Simulation summary

r²SCAN gives Fe2 V3 W1 (space group P4/mmm) a cell volume of 80.04 Å³ and a number of atoms in the cell of 6.
optB88-vdW predicts that Al1 Pt5 Si1 (space group P4/mmm) has a unit cell volume (7 atoms) of 109.1 Å³.
HSE12s predicts that Mo1 Nb1 (space group Pm-3m) has a cell volume V of 32.77 Å³ and a number of atoms in the cell of 2.
r²SCANh predicts that Mn1 O2 S2 Sr2 Zn1 (space group Cm) has a conventional cell volume of 312.4 Å³ and a number of formula units Z of 2.
r²SCAN predicts that La2RhIr3P4 (space group P-4m2) has a cell volume V (10 atoms) of 170.6 Å³.
PBEsol gives Bi1 La1 Rb2 S1 Te3 (space group Pm) a unit-cell volume (8 atoms) of 290.7 Å³.
LDA predicts that Al1 Lu1 S6 Y2 (space group R3) has a unit cell volume (hexagonal axes, 30 atoms) of 645.1 Å³.
PBE+D3(BJ) gives Li1 S2 Sc1 (space group P3m1) a unit cell volume of 243.9 Å³ and a number of formula units Z of 3.